DFT results

Er1 Ge1 Pt1 (Pnma) by r2SCAN -> nearest-neighbour bond length d(Pt–Ge) 2.53 Å, nearest-neighbour bond length d(Er–Pt) 2.97 Å
Ga2 Ni3 Pt2 (C2/m) by r2SCAN -> nearest-neighbour spacing d(Ni–Ni) 2.44 Å, nearest-neighbour bond length d(Ni–Ga) 2.50 Å, nearest-neighbour bond length d(Pt–Ga) 2.51 Å
Sc2InTe4 (Cmcm) by r²SCAN+rVV10 -> nearest-neighbour bond length d(Sc–Te) 2.89 Å, nearest-neighbour bond length d(In–Te) 2.98 Å
Cr3 Cu2 S8 Sb1 (R-3m) by r2SCAN -> nearest-neighbour bond length d(Cu–S) 2.27 Å, nearest-neighbour bond length d(Cr–S) 2.41 Å, nearest-neighbour bond length d(Sb–S) 2.53 Å
Hf2OsH2 (I4/mmm) by r2SCAN -> nearest-neighbour bond length d(Hf–H) 2.08 Å, nearest-neighbour bond length d(Hf–Os) 2.80 Å
Ba2 Zn1 (I4/mmm) by r²SCAN+rVV10 -> nearest-neighbour bond length d(Ba–Zn) 3.47 Å
Cu4 Ge4 Hf2 Sc1 (Immm) by r2SCAN -> nearest-neighbour bond length d(Cu–Ge) 2.38 Å, nearest-neighbour bond length d(Sc–Ge) 2.79 Å, nearest-neighbour bond length d(Hf–Ge) 2.88 Å
S3 Se1 Sn2 (Pm) by r²SCAN+rVV10 -> nearest-neighbour bond length d(Sn–S) 2.57 Å, nearest-neighbour bond length d(Sn–Se) 2.68 Å
Ag1 Br8 Cs2 Hg2 (C2/m) by r²SCAN+rVV10 -> nearest-neighbour bond length d(Hg–Br) 2.47 Å, nearest-neighbour bond length d(Ag–Br) 2.60 Å, nearest-neighbour bond length d(Cs–Br) 3.60 Å
Mg2PdCu2 (R-3m) by r2SCAN -> nearest-neighbour spacing d(Cu–Cu) 2.56 Å, nearest-neighbour bond length d(Mg–Pd) 2.63 Å
Li₂CmMo₄PoO₁₆ (P-4) by r2SCAN -> nearest-neighbour bond length d(Mo–O) 1.76 Å, nearest-neighbour bond length d(Li–O) 2.19 Å, nearest-neighbour bond length d(Po–O) 2.31 Å, minimum Cm–O interatomic distance 2.40 Å
Cs2IrCl5F (I4mm) by r²SCAN+rVV10 -> nearest-neighbour bond length d(Ir–F) 1.95 Å, nearest-neighbour bond length d(Ir–Cl) 2.30 Å, nearest-neighbour bond length d(Cs–Cl) 3.54 Å